Within HSE06, monoclinic SrFe2F6 (space group C2/m, no. 12) is found to have a maximum absolute local magnetic moment on Fe (atomic-sphere integration) of 3.42 Bohr magnetons.
Within r2SCAN, tetragonal Nb2Co2InSb (space group I-42d, no. 122) is found to have a Bader partial charge averaged over Nb sites of 1.13 e, a Bader partial charge averaged over Co sites of -0.94 e, a Bader partial charge averaged over In sites of -0.08 e and a Bader partial charge averaged over Sb sites of -0.30 e.
Within PBEsol, trigonal TaTi3C2N2 (space group P3m1, no. 156) is found to have a lowest zone-centre optic mode frequency (negative when imaginary) of 95.44 1/cm, a basal-plane resistivity due to electron-phonon scattering at room temperature of 33.12 μΩ cm, a c-axis resistivity due to electron-phonon scattering at room temperature of 30.23 μΩ cm, an EPC constant λ of 0.440 and an electronic MFP λe (T = 300 K) of 5.103 nm.
Within r²SCAN+U+rVV10, trigonal Rb3Mn2SnCl9 (space group P-3m1, no. 164) is found to have a conduction-band effective mass of 0.88 mₑ.
Within r²SCAN+rVV10, the (110) surface of Ga4GeSb2Te (space group I-42m) (ending in half a plane of Sb over Ga) is found to have an average surface stress (fxx + fyy)/2 (positive in tension) of 0.4 N/m.
Within r²SCAN+rVV10 with HSE06 band edges, a Sm-for-Cd substitution (SmCd) in zinc blende CdSe (in the growth environment that most promotes this defect) (remark: further charges may be stable) is found to have a formation energy for EF in the middle of the band gap of 0.53 eV.
Within PET-OMAD-S+D3(BJ) (machine-learned potential), monoclinic Sb4SSeTe4 (space group Pm, no. 6) (remark: without LO-TO splitting) is found to have a highest optical phonon frequency at Γ of 207 1/cm.
tetragonal BaZrPt (space group P4/nmm, no. 129) was studied in MACE-MPA-0 (machine-learned potential), where its Hill-averaged shear modulus GH equals 17.82 GPa, its aggregate Young's modulus Y (VRH) equals 46.27 GPa, its C11 equals 98.64 GPa, its C12 equals 31.38 GPa, its C13 equals 27.87 GPa and its C33 equals 32.09 GPa.
Within r2SCAN, cubic GaAl3Sb4 (space group P-43m, no. 215) is found to have a hole Fröhlich polaron binding energy of 4 meV and a Fröhlich polaron binding energy Ep (electron) of 2 meV.
Within r²SCAN+rVV10, CLYC (Cs2LiYCl6) is found to have an elastic constant C11 of 42.4 GPa, an elastic constant C12 of 18.3 GPa and an elastic constant C44 of 16.6 GPa.
When V5Ge3 (I4/mcm) is measured, the formation enthalpy is -331.8 kJ/mol, or -0.4299 eV/atom (tetragonal, 298 K). Within PBE, tetragonal V5Ge3 (space group I4/mcm, no. 140) is found to have a formation energy per atom of -0.37 eV per atom.
Within r²SCAN+rVV10, a R-3m barium hexafluorogermanate (11-20)/R-3 barium hexafluorostannate (11-20) junction is found to have a work of interfacial separation of 0.820 J/m^2, a shortest interatomic distance across the interface of 2.69 Å and an interface dipole potential of 0.0740 eV.
tetragonal V5RhPd4 (space group P4/mmm, no. 123) was studied in r2SCAN, where its highest spin moment in any atom-centred sphere equals 1.37 Bohr magnetons.
orthorhombic ZrSb (space group Cmcm, no. 63) was studied in LDA, where its calculated band-gap energy equals 0.00 eV.
Within r2SCAN, FePdPtCu (space group I-4m2) (remark: metallic, and in good metals electrons carry most of the heat) is found to have a bulk/shear modulus ratio of 2.66, a longitudinal sound velocity of 4.83 km/s, a shear sound velocity of 2.42 km/s, a mean sound velocity vm of 2.71 km/s, a Debye temperature of 338 K and a minimum lattice thermal conductivity of 0.94 W m-1 K-1.
Within r²SCAN+rVV10, monoclinic K2CeBr2Cl4 (space group C2/m, no. 12) is found to have a mean Bader atomic volume of potassium of 22.8 Å³, a mean Bader atomic volume of cerium of 17.7 Å³, a mean Bader atomic volume of bromine of 40.1 Å³ and a mean Bader atomic volume of chlorine of 34.3 Å³.